First-principles data

1. intermetallic Ca2Cd3Cu2 (C2/m, monoclinic): PET-OMat-S (machine-learned potential) conventional cell volume 310.9 Å³, number of formula units Z 2
2. NiS2 (nickel disulfide) (P-3m1, trigonal): r2SCAN+D3(BJ) conventional cell volume (3 atoms) 46.10 Å³
3. MgCo4(P2O7)4 (P1, triclinic): r2SCAN+U conventional cell volume 499.0 Å³, number of atoms in the cell 41
4. titanium tin selenide (Ti2Sn3Se10) (C2/m, monoclinic): rVV10 conventional cell volume (30 atoms) 762.8 Å³, volume per atom 25.43 Å³
5. intermetallic AlAgCu4 (F-43m, cubic): r2SCAN-L conventional cell volume 323.9 Å³, number of formula units Z 4
6. SrB2Te4 (Cccm, orthorhombic): r2SCAN conventional cell volume 809.1 Å³, number of formula units Z 4, volume per atom 28.90 Å³
7. intermetallic AuAg (P-6m2, hexagonal): PBE conventional cell volume 35.81 Å³, number of formula units Z 1, volume per atom 17.91 Å³
8. MgCd2S2Se (Imm2, orthorhombic): PBEsol conventional cell volume 301.8 Å³, number of atoms in the cell 12
9. Heusler Ni2MnIn: revPBE+D3 (remark: D3 may have made this false) conventional cell volume 213.8 Å³, number of formula units Z 4
10. ordered Na0.5Li0.5NiO2 (P-1, triclinic): PET-OMat-S (machine-learned potential) conventional cell volume (8 atoms) 76.06 Å³, volume per atom 9.507 Å³
11. In3AlGaP2As3 (Pm, monoclinic): r2SCAN conventional cell volume 500.7 Å³, number of formula units Z 2
12. Ga2NP (Pmma): rev-vdW-DF2 (remark: doubtful: the cells may differ in a second way, such as a distortion that only some of them made, so their differences needn't come from the stated change) conventional cell volume 127.7 Å³, number of atoms in the cell 8
13. intermetallic Ti5Mn4Rh (P4/mmm, tetragonal): r2SCAN conventional cell volume 137.4 Å³, number of formula units Z 1, volume per atom 13.74 Å³
14. Y2HfN3 (C2/m): MACE-MPA-0 (machine-learned potential) conventional cell volume 162.8 Å³, number of formula units Z 2, volume per atom 13.57 Å³
15. intermetallic YScZnIn (P42/mmc, tetragonal): HISS conventional cell volume (Z = 2) 182.1 Å³
16. Cs4Au3PH2 (Amm2, orthorhombic): r2SCAN+rVV10 conventional cell volume 614.2 Å³, number of atoms in the cell 20
17. Ni3In (Pm-3m): LDA conventional cell volume (4 atoms) 48.41 Å³
18. gold germanide (Au3Ge) (Pm-3m, cubic): WC conventional cell volume 69.89 Å³, number of atoms in the cell 4
19. Cu2SiO4 (I41/amd, tetragonal): r2SCAN+U conventional cell volume (28 atoms) 287.0 Å³
20. Li2MgGeTe4 (I-4, tetragonal): PBEsol0 conventional cell volume 485.7 Å³, number of atoms in the cell 16
21. indium niobium oxide (InNbO3) (R-3, rhombohedral): r2SCAN conventional cell volume (hexagonal axes) 530.7 Å³, number of formula units Z 6
22. orthorhombic PdS2 (Pbca): r2SCAN conventional cell volume (Z = 4) 240.7 Å³
23. Na2SeO4 (sodium selenate) (Fddd, orthorhombic): PBE conventional cell volume (Z = 8) 820.4 Å³
24. B20 PtAl: PBEsol conventional cell volume 115.4 Å³, number of atoms in the cell 8